Calculated properties

ZrNi$_2$P$_2$ [P$\bar{3}$m1, no. 164]
functional: r²SCAN
formation energy: -1.00 eV per atom

CoBe$_2$ [Fd$\bar{3}$m, no. 227]
functional: GGA-PBE
formation energy: -0.25 eV per atom

L21 YPd$_2$In
functional: PET-OMAD-S (machine-learned potential)
formation energy: -0.84 eV per atom

SiH$_2$IF [Cmc2$_1$, no. 36]
functional: r2SCAN+D4
formation energy: -0.93 eV per atom

SrPdPb [Pnma]
functional: GGA-PBE
formation energy: -0.60 eV per atom

MnCoNiGe [F-43m]
functional: r²SCAN
formation energy: -0.29 eV per atom

Na$_2$SnCl$_6$ [R$\bar{3}$, no. 148]
functional: r2SCAN+rVV10
formation energy: -1.64 eV per atom

VFeP [F$\bar{4}$3m, no. 216]
functional: GGA-PBEsol
formation energy: -0.80 eV per atom

WC-type TaN
functional: GGA-PBEsol
formation energy: -1.33 eV per atom
experiment: TaN (hexagonal): formation enthalpy -251 kJ/mol (298 K)

ScPd$_5$H$_2$ [Cmmm, no. 65]
functional: r²SCAN
formation energy: -0.50 eV per atom

MgZnO2 [R-3m]
functional: GGA-PBEsol
formation energy: -2.08 eV per atom

BiScTe$_3$ [R3m, no. 160]
functional: rev-vdW-DF2
formation energy: -0.71 eV per atom

PbHgP$_2$Se$_6$ [P$\bar{1}$, no. 2]
functional: r²SCAN
formation energy: -0.30 eV per atom

Hg2OI [C2/c]
functional: GGA-PBE
formation energy: -0.29 eV per atom

TiSi$_3$O$_8$ [Cmmm, no. 65]
functional: r²SCAN
formation energy: -2.96 eV per atom

GeVO$_4$ [I4$_1$md, no. 109]
functional: r2SCAN+rVV10
formation energy: -2.29 eV per atom

Hf$_3$Nb$_2$Ge$_3$C [P6$_3$/mcm, no. 193]
functional: r2SCAN+rVV10
formation energy: -0.89 eV per atom

LiCa$_3$NbN$_4$ [P$\bar{1}$, no. 2]
functional: r2SCANh
formation energy: -1.21 eV per atom

Na3Bi [P63/mmc]
functional: r2SCAN+rVV10
formation energy: -0.39 eV per atom
experiment: formation enthalpy -45.5 kcal/mol (hexagonal, 298 K)

K$_3$Br$_2$Cl [P$\bar{3}$m1, no. 164]
functional: r²SCAN
formation energy: -2.07 eV per atom

WFeP2 [P21/m], no spin
functional: r²SCAN
formation energy: -0.33 eV per atom

BaSbF [I4/mmm, no. 139]
functional: r2SCAN+rVV10
formation energy: -2.49 eV per atom

SnO [Cmce, no. 64]
functional: r2SCAN+rVV10
formation energy: -1.27 eV per atom
experiment: SnO (P4/nmm): formation enthalpy -68.4 kcal/mol (single crystal, 298 K)

PbSn$_2$P$_3$ [C2/m, no. 12]
functional: r2SCAN+rVV10
formation energy: -0.01 eV per atom

LiAgIn$_2$S$_4$ [I$\bar{4}$, no. 82]
functional: r2SCANh
formation energy: -0.89 eV per atom

TlLaSe$_4$ [P4/n, no. 85]
functional: r²SCAN
formation energy: -1.12 eV per atom

ScNi$_4$Be [Cmmm, no. 65]
functional: r²SCAN
formation energy: -0.37 eV per atom

CaMg2PdAg2 [P-3m1]
functional: GGA-PBEsol
formation energy: -0.35 eV per atom

ZnBr$_2$ [R$\bar{3}$m, no. 166]
functional: r2SCAN+rVV10
formation energy: -0.97 eV per atom
experiment: ZnBr2 (tetragonal, I41/acd): formation enthalpy -330 kJ/mol

LuRuRhSn [F$\bar{4}$3m, no. 216]
functional: r²SCAN
formation energy: -0.72 eV per atom

Ga2SnSiS6 [P1]
functional: r2SCAN+rVV10
formation energy: -0.73 eV per atom

CsBi$_2$F$_7$ [Immm, no. 71]
functional: r²SCAN
formation energy: -2.70 eV per atom